Calculations on TlTaCl6 (P-3m1, trigonal) with PBE yield a total spin moment per formula unit of 0.00 μB.
With r2SCAN+rVV10, we obtain for La3GaSe2 (Immm, orthorhombic) a total spin moment per formula unit of 0.00 μB.
With HSE06, we obtain for enargite-type copper thiophosphate a total spin moment per formula unit of 0.00 μB.
With TPSS, we obtain for NbRuMo4 (Cmm2, orthorhombic) (remark: another spin order may be lower) a total spin moment per formula unit of 0.71 μB.
With r2SCAN, we obtain for ScHCl2 (P63/mmc, hexagonal) a total spin moment per formula unit of 0.00 μB.
With HSE06, we obtain for Sr2IrBiO6 (P-1, triclinic) (remark: not the ground state) a total spin moment per formula unit of 2.0 μB.
With r2SCAN, we obtain for Li4Fe3NiO8 (R-3m, rhombohedral) (remark: another spin order may be lower) a total spin moment per formula unit of 16.0 μB.
With r2SCAN+rVV10, we obtain for 1T'-TaTe2 (C2/m) a total spin moment per formula unit of 0.00 μB.
With PBEsol, we obtain for SrFe2O6 (P-31m, trigonal) (remark: not the ground state) a total spin moment per formula unit of 5.98 μB.
Calculations on MoRh2Al (I4/mmm) with r2SCAN (remark: another spin order may be lower) yield a total spin moment per formula unit of 1.07 μB.
Calculations on Bi3AlO6 (Cmc21, orthorhombic) with r2SCANh yield a total spin moment per formula unit of 0.00 μB.
With r2SCAN, we obtain for TbTi2Ga4 (I4/mmm) (remark: other calculations of this phase find no net moment) a total spin moment per formula unit of 7.94 μB.
With r2SCAN+rVV10, we obtain for Na2Sr3LaCuZn4Si5 (P63mc) a total spin moment per formula unit of 0.00 μB.
Calculations on CuAlTeSe (Pmm2, orthorhombic) with HSE06 yield a total spin moment per formula unit of 0.00 μB.
Calculations on CeSn3 (Pm-3m, cubic) with revPBE+D3 (remark: in its own antiferromagnetic order) yield a total spin moment per formula unit of 0.00 μB.
With r2SCAN, we obtain for Ir2Si (P2/m) a total spin moment per formula unit of 0.00 μB.
With LDA, we obtain for CrMnTe2 (P4/mmm, tetragonal) (remark: another spin order may be lower) a total spin moment per formula unit of 8.48 μB.
With PBEsol, we obtain for OsO2 (Pbcn) a total spin moment per formula unit of 0.00 μB.
Calculations on lithium aluminum oxide (P41212, tetragonal) with r2SCAN yield a total spin moment per formula unit of 0.00 μB.
With PBE, we obtain for CoNiGe (P3m1, trigonal) a total spin moment per formula unit of 0.48 μB.
With r2SCAN+U, we obtain for orthorhombic perovskite sodium manganese trifluoride a total spin moment per formula unit of 0.00 μB.
With r2SCAN, we obtain for CsRbNa4O3 (I4mm, tetragonal) a total spin moment per formula unit of 0.00 μB.
Calculations on V2MoRu (Fm-3m, cubic) with r2SCAN+rVV10 yield a total spin moment per formula unit of 0.00 μB.
Calculations on RhPd8Pt2 (C2/m, monoclinic) with r2SCAN yield a total spin moment per formula unit of 5.66 μB.
With r2SCAN, we obtain for Pr2Dy3Si4 (P21/c) (remark: 4f moments left out; the magnetic order is undecided) a total spin moment per formula unit of 1.0 μB.
Calculations on MgTiAu4 (P4/mmm, tetragonal) with r2SCAN yield a total spin moment per formula unit of 0.00 μB.
Calculations on Cs2MoCl5 (P4/mmm, tetragonal) with HSE06 (remark: not the ground state) yield a total spin moment per formula unit of 3.00 μB.
Calculations on Mn2Cr3O8 (P63mc, hexagonal) with r2SCAN (remark: another spin order may be lower) yield a total spin moment per formula unit of 16.00 μB.
With r2SCAN+rVV10, we obtain for β-CsBiS2 a total spin moment per formula unit of 0.00 μB.
Calculations on triiron silicide (Fm-3m, cubic) with BLYP yield a total spin moment per formula unit of 5.09 μB.
Calculations on Sr2La3Nb3O14 (C2, monoclinic) with HSE06 yield a total spin moment per formula unit of 0.00 μB.
With r2SCAN, we obtain for Ba2ZnTaO6 (Fm-3m) a total spin moment per formula unit of 1.0 μB.